First-principles data

TaN(100)/1L WS2 junction by r²SCAN+rVV10 → interfacial separation d_int 2.71 angstrom, contact work function 3.13 eV, change in E_vac after adding the 2D layer 1.08 eV